compound & symmetry & functional & result \\
\hline
Ti2VNi & P4/mmm & DFT (r2SCAN) & electric field gradient (EFG) V$_{zz}$ at titanium nuclei 1.30 ×10²¹ V/m²; η$_{Q}$(Ti) 0.00; abs(C$_{Q}$) for Ti 7.78 MHz; max. NQR freq. (Ti) 1.67 MHz; electric field gradient (EFG) V$_{zz}$ at vanadium nuclei 3.88 ×10²¹ V/m²; η$_{Q}$(V) 0.00 \\
VO(AsO$_{4}$) & P2$_{1}$/c, monoclinic & DFT (r2SCAN) & electric field gradient (EFG) V$_{zz}$ at vanadium nuclei 1.37 ×10²¹ V/m²; η$_{Q}$(V) 0.09; abs(C$_{Q}$) for V 1.72 MHz; max. NQR freq. (V) 0.368 MHz; electric field gradient (EFG) V$_{zz}$ at arsenic nuclei -3.13 ×10²¹ V/m²; η$_{Q}$(As) 0.99 \\
Hf2RhIrGe2 & Pmc21 & DFT (r2SCAN) & electric field gradient (EFG) V$_{zz}$ at rhodium nuclei -3.38 ×10²¹ V/m²; η$_{Q}$(Rh) 0.62 \\
Ca$_{2}$TaIr$_{3}$ & P6$_{3}$/mmc, hexagonal & DFT (r2SCAN) & electric field gradient (EFG) V$_{zz}$ at calcium nuclei 2.42 ×10²¹ V/m²; η$_{Q}$(Ca) 0.00; abs(C$_{Q}$) for Ca 2.39 MHz; max. NQR freq. (Ca) 0.512 MHz; electric field gradient (EFG) V$_{zz}$ at tantalum nuclei -34.4 ×10²¹ V/m²; η$_{Q}$(Ta) 0.00 \\
Ba$_{4}$Ag$_{2}$Ga & R$\bar{3}$m, rhombohedral & DFT (r2SCAN) & electric field gradient (EFG) V$_{zz}$ at silver nuclei -0.51 ×10²¹ V/m²; η$_{Q}$(Ag) 0.00; electric field gradient (EFG) V$_{zz}$ at gallium nuclei 1.57 ×10²¹ V/m²; η$_{Q}$(Ga) 0.00; abs(C$_{Q}$) for Ga 6.50 MHz; max. NQR freq. (Ga) 3.25 MHz \\
PdPtGe$_{4}$ & Pnc2, orthorhombic & DFT (r2SCAN) & electric field gradient (EFG) V$_{zz}$ at palladium nuclei 3.47 ×10²¹ V/m²; η$_{Q}$(Pd) 0.95; abs(C$_{Q}$) for Pd 55.4 MHz; max. NQR freq. (Pd) 14.8 MHz \\
BaSrGeO$_{4}$ & P2$_{1}$/m, monoclinic & DFT (r2SCAN) & electric field gradient (EFG) V$_{zz}$ at barium nuclei -9.41 ×10²¹ V/m²; η$_{Q}$(Ba) 0.32; abs(C$_{Q}$) for Ba 53.7 MHz; max. NQR freq. (Ba) 27.3 MHz; electric field gradient (EFG) V$_{zz}$ at strontium nuclei -6.33 ×10²¹ V/m²; η$_{Q}$(Sr) 0.39 \\
NiPdGaAl & P4mm & DFT (r2SCAN) & electric field gradient (EFG) V$_{zz}$ at aluminum nuclei 0.32 ×10²¹ V/m²; η$_{Q}$(Al) 0.00; abs(C$_{Q}$) for Al 1.13 MHz; max. NQR freq. (Al) 0.340 MHz \\
Y$_{3}$MgNi$_{2}$ & P4/mmm, tetragonal & DFT (r2SCAN) & electric field gradient (EFG) V$_{zz}$ at magnesium nuclei -0.62 ×10²¹ V/m²; η$_{Q}$(Mg) 0.00; abs(C$_{Q}$) for Mg 3.00 MHz; max. NQR freq. (Mg) 0.901 MHz; electric field gradient (EFG) V$_{zz}$ at nickel nuclei 0.48 ×10²¹ V/m²; η$_{Q}$(Ni) 0.00 \\
V$_{12}$FeSn$_{3}$ & Pmmm, orthorhombic & DFT (r2SCAN) & electric field gradient (EFG) V$_{zz}$ at iron nuclei -0.80 ×10²¹ V/m²; η$_{Q}$(Fe) 0.87 \\
YPuBr5 & P21/m & r2SCAN+rVV10 & electric field gradient (EFG) V$_{zz}$ at yttrium nuclei -2.86 ×10²¹ V/m²; η$_{Q}$(Y) 0.18 \\
KYbAsS4 & P21/m & r2SCAN+rVV10 & electric field gradient (EFG) V$_{zz}$ at potassium nuclei 0.97 ×10²¹ V/m²; η$_{Q}$(K) 0.04; abs(C$_{Q}$) for K 1.41 MHz; max. NQR freq. (K) 0.705 MHz; electric field gradient (EFG) V$_{zz}$ at arsenic nuclei -0.72 ×10²¹ V/m²; η$_{Q}$(As) 0.06 \\
Mg$_{2}$PdGa$_{6}$ & C2/m, monoclinic & DFT (r2SCAN) & electric field gradient (EFG) V$_{zz}$ at magnesium nuclei 0.97 ×10²¹ V/m²; η$_{Q}$(Mg) 0.15; abs(C$_{Q}$) for Mg 4.64 MHz; max. NQR freq. (Mg) 1.39 MHz; electric field gradient (EFG) V$_{zz}$ at palladium nuclei -2.33 ×10²¹ V/m²; η$_{Q}$(Pd) 0.03 \\
RbPbPS$_{4}$ & P2$_{1}$2$_{1}$2$_{1}$, orthorhombic & r2SCAN+rVV10 & electric field gradient (EFG) V$_{zz}$ at rubidium nuclei 3.99 ×10²¹ V/m²; η$_{Q}$(Rb) 0.43; abs(C$_{Q}$) for Rb 12.9 MHz; max. NQR freq. (Rb) 6.64 MHz; electric field gradient (EFG) V$_{zz}$ at lead nuclei 11.0 ×10²¹ V/m²; η$_{Q}$(Pb) 0.58 \\
La$_{2}$Pd$_{2}$Al & C2/c, monoclinic & DFT (r2SCAN) & electric field gradient (EFG) V$_{zz}$ at lanthanum nuclei 9.05 ×10²¹ V/m²; η$_{Q}$(La) 0.64; abs(C$_{Q}$) for La 45.1 MHz; max. NQR freq. (La) 9.24 MHz; electric field gradient (EFG) V$_{zz}$ at palladium nuclei 17.0 ×10²¹ V/m²; η$_{Q}$(Pd) 0.11 \\
Sc$_{3}$PdSi$_{3}$ & C2/m, monoclinic & DFT (r2SCAN) & electric field gradient (EFG) V$_{zz}$ at palladium nuclei 4.78 ×10²¹ V/m²; η$_{Q}$(Pd) 0.46; abs(C$_{Q}$) for Pd 76.3 MHz; max. NQR freq. (Pd) 22.0 MHz \\